Cu6SrSi4 (P-6m2) by DFT-r2SCAN => NN Cu–Si separation 2.40 Å, NN Sr–Si separation 3.11 Å
Ga4Pd5Sr2 (Fmmm) by DFT-r2SCAN => NN Pd–Ga separation 2.50 Å, NN Sr–Ga separation 3.29 Å
Ga12CoZr4 (Im-3m) by DFT-r2SCAN => NN Co–Ga separation 2.35 Å, distance between nearest gallium atoms 2.72 Å, NN Zr–Ga separation 2.92 Å
AlAgSbS4 (Imma) by DFT-r2SCAN => NN Al–S separation 2.43 Å, NN Ag–S separation 2.46 Å, NN Sb–S separation 2.63 Å